Task: estimate the r2SCAN+U result for Ag2ZnCoF6 (P2_1/c).
Answer: net magnetic moment μ 0.00 μB per atom

Q: What does r2SCAN+U give for CaCrP2O7 (P-1)?
A: The net magnetic moment μ is 0.00 μB per atom.

Q: What does optB86b-vdW give for Co8N (Fm-3m)?
A: The net magnetic moment μ is 1.25 μB per atom.

Q: What does r2SCAN meta-GGA give for MnZr2N3 (C2/m)?
A: The net magnetic moment μ is 0.00 μB per atom.

Q: What does r2SCAN+U+rVV10 give for σ-Ni2P2O7?
A: The net magnetic moment μ is 0.00 μB per atom.

Task: estimate the DFT (PBEsol) result for Mn2W3Sn (Cmmm).
Answer: net magnetic moment μ 0.31 μB per atom

Task: estimate the rVV10 result for VAu2 (Cmcm) (remark: in its own antiferromagnetic order).
Answer: net magnetic moment μ 0.00 μB per atom

Task: estimate the r2SCAN meta-GGA result for HfCrFe (Imma).
Answer: net magnetic moment μ 0.59 μB per atom

Task: estimate the r2SCAN meta-GGA result for Ag13Ga2 (P-1).
Answer: net magnetic moment μ 0.00 μB per atom

Task: estimate the r2SCAN meta-GGA result for CrPd12Sb3 (P4/mmm).
Answer: net magnetic moment μ 0.00 μB per atom

Task: estimate the r2SCAN meta-GGA result for Ti6Rh5Au (Immm).
Answer: net magnetic moment μ 0.00 μB per atom

Task: estimate the r2SCAN meta-GGA result for PuPb (Cmmm).
Answer: net magnetic moment μ 2.98 μB per atom

Q: What does HSE06 hybrid DFT give for karrooite (MgTi2O5) (Cmcm)?
A: The net magnetic moment μ is 0.00 μB per atom.

Task: estimate the SCAN+rVV10 result for MgVO3 (Cmcm) (-1% uniaxial strain along [001]).
Answer: net magnetic moment μ 0.20 μB per atom

Q: What does BEEF-vdW give for Ti2Au3 (P4/nmm)?
A: The net magnetic moment μ is 0.10 μB per atom.

Q: What does r2SCAN meta-GGA give for Ba(O2)3 (C2/c)?
A: The net magnetic moment μ is 0.00 μB per atom.